| Formula | Symmetry | Theory | Result |
|---|---|---|---|
| La3Rh4Zn4 | Immm | DFT-r2SCAN | EFG tensor eigenvalue Vzz for Zn -1.68 ×10²¹ V/m²; asymmetry parameter η of the Zn EFG tensor 0.68; Zn quadrupolar coupling magnitude 4.95 MHz; frequency of the uppermost Zn NQR line 1.38 MHz |
| NaLiCoBr4 | I-4 | r²SCAN+U+rVV10 | EFG tensor eigenvalue Vzz for Br 16.1 ×10²¹ V/m²; asymmetry parameter η of the Br EFG tensor 0.35; Br quadrupolar coupling magnitude 120 MHz; frequency of the uppermost Br NQR line 61.5 MHz |
| BaRhB | P4/nmm | r²SCAN+rVV10 | EFG tensor eigenvalue Vzz for Rh 10.1 ×10²¹ V/m²; asymmetry parameter η of the Rh EFG tensor 0.00; EFG tensor eigenvalue Vzz for B 0.74 ×10²¹ V/m²; asymmetry parameter η of the B EFG tensor 0.00; B quadrupolar coupling magnitude 0.722 MHz |
| La3Ni2Pd2Si4 | Immm | DFT-r2SCAN | EFG tensor eigenvalue Vzz for Ni 4.76 ×10²¹ V/m²; asymmetry parameter η of the Ni EFG tensor 0.72; Ni quadrupolar coupling magnitude 18.7 MHz; frequency of the uppermost Ni NQR line 10.1 MHz; EFG tensor eigenvalue Vzz for Pd 2.60 ×10²¹ V/m²; asymmetry parameter η of the Pd EFG tensor 0.44 |
| SrGe2O5 | C2/c | DFT-r2SCAN | EFG tensor eigenvalue Vzz for Sr 11.4 ×10²¹ V/m²; asymmetry parameter η of the Sr EFG tensor 0.05; Sr quadrupolar coupling magnitude 83.7 MHz; frequency of the uppermost Sr NQR line 14.0 MHz |
| NiGe3P4 | I-42m | DFT-r2SCAN | EFG tensor eigenvalue Vzz for Ni -0.04 ×10²¹ V/m²; asymmetry parameter η of the Ni EFG tensor 0.00; Ni quadrupolar coupling magnitude 0.165 MHz; frequency of the uppermost Ni NQR line 0.083 MHz; EFG tensor eigenvalue Vzz for P -7.25 ×10²¹ V/m²; asymmetry parameter η of the P EFG tensor 0.04 |
| Y6Ag16Al7 | Fm-3m | DFT-r2SCAN | EFG tensor eigenvalue Vzz for Y 5.79 ×10²¹ V/m²; asymmetry parameter η of the Y EFG tensor 0.00 |
| FrGdCdTe3 | Cmcm | r²SCAN+rVV10 | EFG tensor eigenvalue Vzz for Fr 9.08 ×10²¹ V/m²; asymmetry parameter η of the Fr EFG tensor 0.11; EFG tensor eigenvalue Vzz for Gd 6.65 ×10²¹ V/m²; asymmetry parameter η of the Gd EFG tensor 0.04; Gd quadrupolar coupling magnitude 204 MHz; frequency of the uppermost Gd NQR line 102 MHz |